DFT results

L12 Pb3La (Pm-3m, cubic) / r2SCAN / net magnetic moment 0.00 μB/atom
InLi2BTe4 (I-4, tetragonal) / r2SCAN / net magnetic moment 0.00 μB/atom
vanadium tungsten gallium carbide (V4WGaC4) (P-6m2, hexagonal) / r2SCAN / net magnetic moment 0.00 μB/atom
mercury indium selenide (HgIn2Se4) (P21/m, monoclinic) / HSE06+D3 / net magnetic moment 0.00 μB/atom
lithium rhodium lead silicide (Li7RhPbSi) (Amm2, orthorhombic) / r2SCAN / net magnetic moment 0.00 μB/atom
Mn2TeO6 (P21212, orthorhombic) / r²SCAN+U / net magnetic moment 0.89 μB/atom
sodium lead hafnium fluoride (Na2PbHfF8) (I-4, tetragonal) / r2SCAN / net magnetic moment 0.00 μB/atom
ErOs3B2 (P6/mmm) / r2SCAN (remark: 4f moments left out) / net magnetic moment 0.00 μB/atom
BaRhIn2 intermetallic (Cmcm, orthorhombic) / r2SCAN / net magnetic moment 0.00 μB/atom
Li2BaGe2 (I4/mmm) / r²SCAN+rVV10 / net magnetic moment 0.00 μB/atom
Y2CTe (R-3m, rhombohedral) / r2SCAN / net magnetic moment 0.00 μB/atom
cesium silver antimonide (Cs2AgSb) (Cmcm, orthorhombic) / PBE / net magnetic moment 0.00 μB/atom
cobalt fluoride (CoF4) (P21/c, monoclinic) / r²SCANh / net magnetic moment 0.60 μB/atom
Ni3W3Si2P (P-62m, hexagonal) / r2SCAN / net magnetic moment 0.00 μB/atom
niobium iron cobalt germanide (NbFeCoGe) (F-43m, cubic) / r2SCAN / net magnetic moment 0.50 μB/atom
Mn2Mg12GeO16 (I4/mmm, tetragonal) / r²SCAN+U / net magnetic moment 0.00 μB/atom